Calculated properties

With r2SCAN+rVV10 shifted to the HSE06 gap, we obtain for C$_{4}$H$_{8}$BNaO$_{4}$ [No. 15] a long-wavelength refractive index of 1.53, an ε$_{∞}$ of 2.33, an optical constant n at 589 nm of 1.54, a long-wavelength birefringence of 0.063, a 589 nm birefringence of 0.065 and a ν$_{d}$ of 78.

Calculations on Na6RuF12 [P-1] with r2SCAN shifted to the HSE06 gap yield a long-wavelength refractive index of 1.58, an ε$_{∞}$ of 2.49, an optical constant n at 589 nm of 1.74, a long-wavelength birefringence of 0.268, a 589 nm birefringence of 0.586 and an E$_{onset}$ (direct absorption, α = 1/μm) of 2.42 eV.

Calculations on Tm$_{3}$B$_{5}$O$_{12}$ [No. 53] with r2SCAN shifted to the HSE06 gap yield a long-wavelength refractive index of 1.79, an ε$_{∞}$ of 3.20, an optical constant n at 589 nm of 1.80, a long-wavelength birefringence of 0.035, a 589 nm birefringence of 0.036 and a ν$_{d}$ of 82.

With r2SCAN shifted to the HSE06 gap with spin–orbit coupling, we obtain for Rb$_{2}$IClF$_{6}$ [No. 1] a long-wavelength refractive index of 1.61, an ε$_{∞}$ of 2.60, an optical constant n at 589 nm of 1.65, a long-wavelength birefringence of 0.074, a 589 nm birefringence of 0.099 and a ν$_{d}$ of 25.

With r2SCAN+U shifted to the HSE06 gap, we obtain for V2O3 [C2/c] a long-wavelength refractive index of 2.45, an ε$_{∞}$ of 5.98, an optical constant n at 589 nm of 2.82, a long-wavelength birefringence of 0.304, a 589 nm birefringence of 0.793 and an E$_{onset}$ (direct absorption, α = 1/μm) of 2.21 eV.

Calculations on Ga$_{2}$Zn$_{3}$CdAg$_{2}$S$_{8}$ [No. 1] with r2SCAN shifted to the HSE06 gap yield a long-wavelength refractive index of 2.34, an ε$_{∞}$ of 5.49, an optical constant n at 589 nm of 2.47, a long-wavelength birefringence of 0.024, a 589 nm birefringence of 0.025 and an E$_{onset}$ (direct absorption, α = 1/μm) of 2.73 eV.

With r2SCAN shifted to the HSE06 gap, we obtain for NaBa3OsO6 [R-3c] a long-wavelength refractive index of 2.08, an ε$_{∞}$ of 4.32, an optical constant n at 589 nm of 2.18, a long-wavelength birefringence of 0.021, a 589 nm birefringence of 0.051 and a ν$_{d}$ of 8.8.

Calculations on RuMnBa$_{2}$O$_{6}$ [No. 12] with r2SCAN+U shifted to the HSE06 gap yield a long-wavelength refractive index of 2.55, an ε$_{∞}$ of 6.51, an optical constant n at 589 nm of 2.69, a long-wavelength birefringence of 0.228, a 589 nm birefringence of 0.651 and an E$_{onset}$ (direct absorption, α = 1/μm) of 1.46 eV.

Calculations on Sn$_{3}$KBr$_{7}$ [No. 12] with r2SCAN+rVV10 shifted to the HSE06 gap yield a long-wavelength refractive index of 2.36, an ε$_{∞}$ of 5.58, an optical constant n at 589 nm of 2.58, a long-wavelength birefringence of 0.217, a 589 nm birefringence of 0.351 and an E$_{onset}$ (direct absorption, α = 1/μm) of 2.75 eV.

Calculations on UMg$_{2}$Tl$_{2}$S$_{6}$ [No. 12] with r2SCAN+rVV10 shifted to the HSE06 gap yield a long-wavelength refractive index of 2.59, an ε$_{∞}$ of 6.69, an optical constant n at 589 nm of 2.88, a long-wavelength birefringence of 0.130, a 589 nm birefringence of 0.177 and an E$_{onset}$ (direct absorption, α = 1/μm) of 2.35 eV.

With r2SCAN+rVV10 shifted to the HSE06 gap, we obtain for C$_{10}$H$_{6}$O$_{2}$N$_{2}$F$_{6}$ [No. 2] a long-wavelength refractive index of 1.72, an ε$_{∞}$ of 2.95, an optical constant n at 589 nm of 1.77, a long-wavelength birefringence of 0.428, a 589 nm birefringence of 0.514 and a ν$_{d}$ of 17.

With r2SCAN+U shifted to the HSE06 gap, we obtain for CoMgO$_{3}$ [No. 62] a long-wavelength refractive index of 3.16, an ε$_{∞}$ of 9.98, an optical constant n at 589 nm of 4.24, a long-wavelength birefringence of 0.223, a 589 nm birefringence of 0.555 and an E$_{onset}$ (direct absorption, α = 1/μm) of 1.66 eV.

With r2SCAN shifted to the HSE06 gap with spin–orbit coupling, we obtain for Cs5AgBi2 [R-3m] a long-wavelength refractive index of 2.80, an ε$_{∞}$ of 7.84, an optical constant n at 589 nm of 3.32, a long-wavelength birefringence of 0.398, a 589 nm birefringence of 0.449 and an E$_{onset}$ (direct absorption, α = 1/μm) of 1.32 eV.

Calculations on C$_{16}$H$_{8}$F$_{3}$NS$_{3}$ [No. 2] with r2SCAN+rVV10 shifted to the HSE06 gap yield a long-wavelength refractive index of 1.96, an ε$_{∞}$ of 3.84, an optical constant n at 589 nm of 2.08, a long-wavelength birefringence of 0.548, a 589 nm birefringence of 0.687 and an E$_{onset}$ (direct absorption, α = 1/μm) of 2.64 eV.

With r2SCAN+rVV10 shifted to the HSE06 gap, we obtain for Cs2ReCl4F2 [C2/m] a long-wavelength refractive index of 1.75, an ε$_{∞}$ of 3.08, an optical constant n at 589 nm of 1.79, a long-wavelength birefringence of 0.142, a 589 nm birefringence of 0.164 and a ν$_{d}$ of 29.

Calculations on La$_{4}$N$_{2}$Se$_{2}$S [No. 12] with r2SCAN shifted to the HSE06 gap yield a long-wavelength refractive index of 2.58, an ε$_{∞}$ of 6.63, an optical constant n at 589 nm of 2.82, a long-wavelength birefringence of 0.104, a 589 nm birefringence of 0.126 and an E$_{onset}$ (direct absorption, α = 1/μm) of 2.21 eV.

Calculations on SrFeO2I [C2/m] with r2SCAN+U shifted to the HSE06 gap yield a long-wavelength refractive index of 1.93, an ε$_{∞}$ of 3.72, an optical constant n at 589 nm of 2.00, a long-wavelength birefringence of 0.107, a 589 nm birefringence of 0.124 and an E$_{onset}$ (direct absorption, α = 1/μm) of 3.30 eV.

Calculations on Pd$_{3}$Cs$_{2}$Te$_{4}$ [No. 69] with r2SCAN+rVV10 shifted to the HSE06 gap yield a long-wavelength refractive index of 3.00, an ε$_{∞}$ of 9.01, an optical constant n at 589 nm of 4.27, a long-wavelength birefringence of 0.183, a 589 nm birefringence of 0.754 and an E$_{onset}$ (direct absorption, α = 1/μm) of 1.47 eV.

Calculations on Tb(HSeO3)(SeO3)·2H2O [P212121] with r2SCAN+rVV10 shifted to the HSE06 gap yield a long-wavelength refractive index of 1.74, an ε$_{∞}$ of 3.02, an optical constant n at 589 nm of 1.76, a long-wavelength birefringence of 0.039, a 589 nm birefringence of 0.042 and a ν$_{d}$ of 45.

With r2SCAN+rVV10 shifted to the HSE06 gap, we obtain for Sn$_{2}$TeSe$_{6}$ [No. 12] a long-wavelength refractive index of 3.64, an ε$_{∞}$ of 13.2, an optical constant n at 589 nm of 3.35, a long-wavelength birefringence of 0.362, a 589 nm birefringence of 0.223 and an E$_{onset}$ (direct absorption, α = 1/μm) of 1.37 eV.

Calculations on K$_{2}$PO$_{3}$F [No. 62] with r2SCAN shifted to the HSE06 gap yield a long-wavelength refractive index of 1.49, an ε$_{∞}$ of 2.23, an optical constant n at 589 nm of 1.50, a long-wavelength birefringence of 0.022, a 589 nm birefringence of 0.023 and a ν$_{d}$ of 83.

With r2SCAN+rVV10 shifted to the HSE06 gap, we obtain for Cs3InO3 [C2/m] a long-wavelength refractive index of 1.84, an ε$_{∞}$ of 3.37, an optical constant n at 589 nm of 1.88, a long-wavelength birefringence of 0.050, a 589 nm birefringence of 0.057 and a ν$_{d}$ of 25.

With r2SCAN+rVV10 shifted to the HSE06 gap, we obtain for GaPSe4 [P21/c] a long-wavelength refractive index of 2.54, an ε$_{∞}$ of 6.44, an optical constant n at 589 nm of 2.73, a long-wavelength birefringence of 0.123, a 589 nm birefringence of 0.154 and an E$_{onset}$ (direct absorption, α = 1/μm) of 2.83 eV.

With r2SCAN+rVV10 shifted to the HSE06 gap, we obtain for C24H32O5 [P1] a long-wavelength refractive index of 1.66, an ε$_{∞}$ of 2.74, an optical constant n at 589 nm of 1.68, a long-wavelength birefringence of 0.140, a 589 nm birefringence of 0.156 and a ν$_{d}$ of 34.

Calculations on KCo4(PO4)3 [Pnnm] with r2SCAN+U shifted to the HSE06 gap yield a long-wavelength refractive index of 1.69, an ε$_{∞}$ of 2.84, an optical constant n at 589 nm of 1.70, a long-wavelength birefringence of 0.018, a 589 nm birefringence of 0.019 and a ν$_{d}$ of 53.

With r2SCAN shifted to the HSE06 gap, we obtain for TlTi2(PO4)3 [R-3c] a long-wavelength refractive index of 1.92, an ε$_{∞}$ of 3.68, an optical constant n at 589 nm of 1.98, a long-wavelength birefringence of 0.062, a 589 nm birefringence of 0.073 and a ν$_{d}$ of 20.

Calculations on Fr2GeB4O9 [C2] with r2SCAN shifted to the HSE06 gap yield a long-wavelength refractive index of 1.63, an ε$_{∞}$ of 2.65, an optical constant n at 589 nm of 1.64, a long-wavelength birefringence of 0.027, a 589 nm birefringence of 0.028 and a ν$_{d}$ of 71.

Calculations on InNaTe [No. 63] with r2SCAN shifted to the HSE06 gap with spin–orbit coupling yield a long-wavelength refractive index of 3.94, an ε$_{∞}$ of 15.6, an optical constant n at 589 nm of 2.81, a long-wavelength birefringence of 2.687, a 589 nm birefringence of 1.635 and an E$_{onset}$ (direct absorption, α = 1/μm) of 0.43 eV.

Calculations on InTmLa$_{2}$O$_{6}$ [No. 14] with r2SCAN shifted to the HSE06 gap yield a long-wavelength refractive index of 2.01, an ε$_{∞}$ of 4.03, an optical constant n at 589 nm of 2.04, a long-wavelength birefringence of 0.040, a 589 nm birefringence of 0.043 and a ν$_{d}$ of 40.

Calculations on TaBi$_{2}$O$_{5}$F [No. 29] with r2SCAN shifted to the HSE06 gap yield a long-wavelength refractive index of 2.23, an ε$_{∞}$ of 4.96, an optical constant n at 589 nm of 2.29, a long-wavelength birefringence of 0.100, a 589 nm birefringence of 0.111 and a ν$_{d}$ of 27.

Calculations on Mg2SiO4 [P-3m1] with r2SCAN shifted to the HSE06 gap yield a long-wavelength refractive index of 1.63, an ε$_{∞}$ of 2.64, an optical constant n at 589 nm of 1.64, a long-wavelength birefringence of 0.016, a 589 nm birefringence of 0.016 and a ν$_{d}$ of 77. Measurements on Mg2SiO4 (forsterite, Pnma) find a size of the birefringence of 0.035 (at 589 nm, gamma minus alpha). Measurements on Mg2SiO4 (olivine) find a refractive index of 1.65 (at 589 nm, mean index).

Calculations on Li2TlNbS4 [I-42m] with r2SCAN shifted to the HSE06 gap yield a long-wavelength refractive index of 2.49, an ε$_{∞}$ of 6.22, an optical constant n at 589 nm of 2.82, a long-wavelength birefringence of 0.076, a 589 nm birefringence of 0.205 and an E$_{onset}$ (direct absorption, α = 1/μm) of 2.44 eV.